Computed values

stibnite diantimony trisulfide (Pnma, #62), V_S defect, Wyckoff position 4c at (0.2, 0.25, 0.31), growth conditions giving the defect its lowest formation energy by r2SCAN+rVV10 with HSE06 band edges (remark: further charges may be stable) => formation energy (charge +2, Fermi level at VBM) -1.10 eV, formation energy (charge 0, Fermi level at VBM) 1.20 eV
Bi2MgO4 (C2/m, #12), at T = 300 K by DFT (r2SCAN) => median group velocity vg of the heat carriers in the most thermally resistive direction 1.6 km/s, median lifetime of heat-carrying phonons along the direction of lowest thermal conductivity 9.0 ps
Sc0.65In0.35NbO4 (P2/c), random alloy by DFT (r2SCAN) => mean Sc–O NN distance 2.12 angstrom, mean In–O NN distance 2.17 angstrom
AlAsO4 (aluminum orthoarsenate) (P3121, #152), H_i defect by r2SCAN with HSE06 band edges => (+/0) donor level above the valence band 4.16 eV, (+/0) donor level below the conduction band 2.12 eV, (0/-) acceptor level above the valence band 4.33 eV, (0/-) acceptor level below the conduction band 1.95 eV
Al4V3C6 (R-3m, #166) by SevenNet-l3i5 (machine-learned potential) => elastic stiffness c44 115.1 GPa, VRH Poisson's ratio 0.281, speed of sound (longitudinal, polycrystalline) 8.895 km/s, polycrystalline transverse sound velocity 4.908 km/s, Debye temperature ΘD from the average sound velocity 751.8 K
IrPO4 (Cmcm) by DFT (r2SCAN) => D_calc 7.28 g/cm³, energy relative to competing phases 74 meV atom⁻¹, E_coh 5.21 eV/atom
Mn2Pt3Ga (C2/m, #12) by DFT (r2SCAN) => DOS(EF) 0.24 per eV per atom
FeNi2Cu (I4/mmm) by DFT (r2SCAN) => absorption cross section per particle volume (C_abs/V) for a small sphere immersed in water, 400 to 700 nm 12 μm²/μm³, absorption cross section per particle volume (C_abs/V) for a small sphere immersed in water, 700 to 1350 nm 4.9 μm²/μm³
Ba3Cu2Ga2 (C2/m) by DFT (r2SCAN) => absorptive part of the interband relative permittivity at 3 eV 6.1, absorptive part of the interband relative permittivity at 5 eV 4.2
PuAm2O6 (P-3m1, #164) by r2SCAN+U => magnetic moment per atom 1.56 μB/atom
gamma-salt of tartar by DFT (r2SCAN) => C46 -6.5 GPa
Hf3VIr12 (P4/mmm, #123) by DFT (r2SCAN) => DOS(EF) 0.57 per eV per atom
Mg2ScCu (C2/m, #12), Cd_Mg defect (12-fold site), 1 out of 16 by HSE12s => DOS near EF (about ±0.4 eV) 0.561 states/eV per atom
RuNiSi (P4/nmm, #129), with the lattice vectors of PtNiSi by hybrid DFT (HSE06) => theoretical bandgap energy 0.00 eV
BaFe2N2 (Ibam, #72) by DFT (r2SCAN) => bulk modulus 67.9 GPa
In2PdNi (P4/mmm, #123), sheared by +2.25% between the [001] and [100] axes by PET-OMat-S (machine-learned potential) => lowest zone-center optical phonon frequency (negative if imaginary) 50.54 cm^-1
YMn2AsN (Cmcm, #63) by DFT (r2SCAN) => mean Bader effective charge QB of Y 1.86 e, mean Bader effective charge QB of Mn 0.68 e, mean Bader effective charge QB of As -1.44 e, mean Bader effective charge QB of N -1.78 e
Tl2OsBr2Cl4 (C2/m) by r2SCAN+rVV10 => occupied Br 4p band centre relative to the VBM -2.94 eV, electron occupation of the 3p subshell per chlorine atom 5.3, occupied Cl 3p band centre relative to the VBM -3.48 eV
MgPb2I6 (C2/m, #12), under uniaxial strain of -1.5% in the [010] direction by HSE06+D3(BJ) (remark: without LO-TO splitting) => highest Γ-point phonon frequency 218 cm^-1
MgInAlSe2S2 (C2, #5) by PET-OMAD-S (machine-learned potential) => E_form -0.91 eV/atom
AuO (I41/a) by DFT (r2SCAN) => EFG Vzz (O) -14.2 ×10²¹ V/m², O quadrupolar asymmetry parameter ηQ 0.33, absolute value of the nuclear quadrupole coupling constant of oxygen 8.81 MHz, highest O NQR frequency 2.59 MHz
alumotantite (aluminum orthotantalate), V_Al defect, growth conditions giving the lowest defect formation energy by r2SCAN with HSE06 band edges => formation energy (charge +3, Fermi level at VBM) 3.11 eV, formation energy (charge +2, Fermi level at VBM) 4.31 eV, formation energy (charge +1, Fermi level at VBM) 4.90 eV, formation energy (charge 0, Fermi level at VBM) 5.68 eV, formation energy (charge -3, Fermi level at VBM) 9.10 eV
P-phase sodium metaniobate by LAK => E_form -2.80 eV/atom [expt.: formation enthalpy = -1315.9 kJ/mol, or -2.7277 eV/atom (298 K)]
CaSb2F12 (C2, #5) by r2SCAN+rVV10 and r2SCAN => largest thickness-shear coupling k² 3.5 %, maximum effective transverse piezoelectric stress constant of a clamped thin film 0.17 C/m², highest figure of merit for piezoelectric energy harvesting 0.79 GPa
Lu6Si4O17 (P2/c, #13) by hybrid DFT (HSE06) => theoretical bandgap energy 6.25 eV
Mn2CoAl (F-43m), +1.5% shear strain between [110] and [001] by DFT (PBEsol) (remark: doubtful) => magnetic moment per atom 0.50 μB/atom [expt.: unstrained Mn2CoAl (inverse Heusler, F-43m): saturation moment per atom = 0.5 μB]
TiV2Ir9 (P4/mmm) by DFT (r2SCAN) => EFG Vzz (Ti) 0.23 ×10²¹ V/m², Ti quadrupolar asymmetry parameter ηQ 0.00, absolute value of the nuclear quadrupole coupling constant of titanium 1.39 MHz, highest Ti NQR frequency 0.297 MHz, EFG Vzz (V) 0.03 ×10²¹ V/m²
LaIrAl6 (P4/mmm, #123) by DFT (r2SCAN) (remark: metallic, and in good metals electrons carry most of the heat) => electronic thermal conductivity κe at 300 K estimated using the Wiedemann-Franz law 40 W m⁻¹ K⁻¹, bulk-to-shear modulus ratio 1.71, P-wave velocity VP 5.71 km/s, shear-wave speed cs 3.28 km/s, Debye-averaged speed of sound 3.64 km/s, Debye temperature (ΘD) 403 K, amorphous limit of the lattice thermal conductivity 0.95 W m⁻¹ K⁻¹
Hf3Pt2PdZnIn2, (010) thin film, approximately 13 Å in thickness, {10-10}-oriented in the parent hexagonal frame, aluminum in place of the outermost indium by vdW-DF-cx => WF 3.86 eV
BaMo0.25Zr0.75O3 (Pm-3m, #221), random solid solution by r2SCAN+U => volume 14.6 Å³ per atom
Bi2Te2Se0.267S0.733 (R-3m, #166), random solid solution by r2SCAN+rVV10 => mean Bi–Se NN distance 3.07 angstrom, mean Bi–S NN distance 3.02 angstrom
SrZrN2 (P4/nmm, #129), with the lattice vectors of SrTiN2 by HSEsol => theoretical bandgap energy 1.98 eV